DFT results

* BaGeMoO5 (space group C2/c): r2SCAN+U calculated bandgap energy 0.85 eV